Computed values

When Tm2O2(CN2) in P-3m1 (600 K) is calculated with r2SCAN, the median free path (heat carriers) is 12 nm, the median speed (heat carriers) is 2.6 km/s and the median lifetime (heat carriers) is 4.2 ps.

When CdCl2-type CoCl2 (300 K) is calculated with r2SCAN+U+rVV10, the median free path (heat carriers) is 19 nm, the median speed (heat carriers) is 2.7 km/s and the median lifetime (heat carriers) is 5.6 ps.

When CaYCuTe3 in P21/m (at 300 K) is calculated with r2SCAN+rVV10, the median free path (heat carriers) is 34 nm, the median speed (heat carriers) is 1.9 km/s and the median lifetime (heat carriers) is 19 ps.

We ran r2SCAN on InGaS2 in I4/mcm (at 300 K) and found that its median free path (heat carriers) is 7.1 nm, its median speed (heat carriers) is 2.8 km/s and its median lifetime (heat carriers) is 2.1 ps.

We ran r2SCAN+U on TbCrO3 in Pnma (at 300 K) and found that its median free path (heat carriers) is 93 nm, its median speed (heat carriers) is 3.2 km/s and its median lifetime (heat carriers) is 27 ps.

When La3NiGaS7 in P63 (600 K) is calculated with r2SCAN, the median free path (heat carriers) is 23 nm, the median speed (heat carriers) is 2.4 km/s and the median lifetime (heat carriers) is 7.2 ps.

We ran r2SCAN on Ca3LaRhO6 in R-3c (300 K) and found that its median free path (heat carriers) is 4.8 nm, its median speed (heat carriers) is 2.2 km/s and its median lifetime (heat carriers) is 2.2 ps.

We ran r2SCAN+U on MgNiPt2O6 in Cmmm (600 K) and found that its median free path (heat carriers) is 52 nm, its median speed (heat carriers) is 3.4 km/s and its median lifetime (heat carriers) is 14 ps.

When AgMnIn4S8 in R3m (300 K) is calculated with r2SCAN, the median free path (heat carriers) is 63 nm, the median speed (heat carriers) is 2.3 km/s and the median lifetime (heat carriers) is 23 ps.

When tetragonal LiYbF4 (300 K) is calculated with r2SCAN, the median free path (heat carriers) is 40 nm, the median speed (heat carriers) is 2.3 km/s and the median lifetime (heat carriers) is 15 ps.

We ran r2SCAN+rVV10 on Ga4GeSb2Se in I-42m (at 300 K) and found that its median free path (heat carriers) is 100 nm, its median speed (heat carriers) is 2.1 km/s and its median lifetime (heat carriers) is 42 ps.

We ran r2SCAN on Zr3Ge in P42/n (600 K) and found that its median free path (heat carriers) is 22 nm, its median speed (heat carriers) is 2.7 km/s and its median lifetime (heat carriers) is 7.4 ps.

We ran r2SCAN+U on MgFeGaO4 in Imma (at 300 K) and found that its median free path (heat carriers) is 150 nm, its median speed (heat carriers) is 4.4 km/s and its median lifetime (heat carriers) is 30 ps.

We ran r2SCAN on Na2HPO4·H2O in P-1 (at 300 K) and found that its median free path (heat carriers) is 8.2 nm, its median speed (heat carriers) is 2.7 km/s and its median lifetime (heat carriers) is 2.7 ps.

We ran r2SCAN+rVV10 on KHo2CuSe4 in Cmcm (300 K) and found that its median free path (heat carriers) is 32 nm, its median speed (heat carriers) is 1.8 km/s and its median lifetime (heat carriers) is 16 ps.

When Sn3O4 in P42/mbc (300 K) is calculated with r2SCAN, the median free path (heat carriers) is 90 nm, the median speed (heat carriers) is 2.2 km/s and the median lifetime (heat carriers) is 32 ps.

When Ag2PdCr2S6 in C2/m (300 K) is calculated with r2SCAN, the median free path (heat carriers) is 20 nm, the median speed (heat carriers) is 2.6 km/s and the median lifetime (heat carriers) is 7.8 ps.

When MoO(SO4) in P-1 (300 K) is calculated with r2SCAN+U, the median free path (heat carriers) is 54 nm, the median speed (heat carriers) is 4.1 km/s and the median lifetime (heat carriers) is 11 ps.

When aeschynite-type YCrWO6 (600 K) is calculated with r2SCAN+U, the median free path (heat carriers) is 28 nm, the median speed (heat carriers) is 3.3 km/s and the median lifetime (heat carriers) is 7.2 ps.

When cubic AlN in F-43m (600 K) is calculated with r2SCAN, the median free path (heat carriers) is 55 nm, the median speed (heat carriers) is 6.3 km/s and the median lifetime (heat carriers) is 7.7 ps.

We ran r2SCAN on Sr2VO4Cl in Pbcm (600 K) and found that its median free path (heat carriers) is 4.4 nm, its median speed (heat carriers) is 2.2 km/s and its median lifetime (heat carriers) is 2.1 ps.

We ran r2SCAN+U on TiTa3O6 in R-3 (600 K) and found that its median free path (heat carriers) is 52 nm, its median speed (heat carriers) is 3.1 km/s and its median lifetime (heat carriers) is 15 ps.

When Zn2GeSiN4 in I-4 (at 300 K) is calculated with r2SCAN, the median free path (heat carriers) is 410 nm, the median speed (heat carriers) is 4.5 km/s and the median lifetime (heat carriers) is 85 ps.

We ran r2SCAN+U+rVV10 on Fr2VCl6 in I4/mmm (at 300 K) and found that its median free path (heat carriers) is 22 nm, its median speed (heat carriers) is 1.4 km/s and its median lifetime (heat carriers) is 14 ps.

We ran r2SCAN+rVV10 on In7Te10 in R32 (300 K) and found that its median free path (heat carriers) is 82 nm, its median speed (heat carriers) is 1.4 km/s and its median lifetime (heat carriers) is 43 ps.

When α-CdIn2Se4 (600 K) is calculated with r2SCAN+rVV10, the median free path (heat carriers) is 21 nm, the median speed (heat carriers) is 1.6 km/s and the median lifetime (heat carriers) is 12 ps.

When AlGeTe3 in P-31m (300 K) is calculated with r2SCAN+rVV10, the median free path (heat carriers) is 44 nm, the median speed (heat carriers) is 2.0 km/s and the median lifetime (heat carriers) is 20 ps.

We ran r2SCAN on ullmannite-type BiIrS (300 K) and found that its median free path (heat carriers) is 150 nm, its median speed (heat carriers) is 2.1 km/s and its median lifetime (heat carriers) is 62 ps.

We ran r2SCAN on ordered Mg0.875Cd0.0625Zn0.0625O in P4/mmm (300 K) and found that its median free path (heat carriers) is 160 nm, its median speed (heat carriers) is 5.3 km/s and its median lifetime (heat carriers) is 37 ps.

When SrCa2V2O8 in R-3 (at 300 K) is calculated with r2SCAN, the median free path (heat carriers) is 2.4 nm, the median speed (heat carriers) is 2.6 km/s and the median lifetime (heat carriers) is 1.0 ps.

We ran r2SCAN on Zn2Ge3O8 in P4332 (300 K) and found that its median free path (heat carriers) is 140 nm, its median speed (heat carriers) is 3.6 km/s and its median lifetime (heat carriers) is 39 ps.

We ran r2SCAN on rock-salt ScN in Fm-3m (300 K) and found that its median free path (heat carriers) is 43 nm, its median speed (heat carriers) is 5.8 km/s and its median lifetime (heat carriers) is 5.9 ps.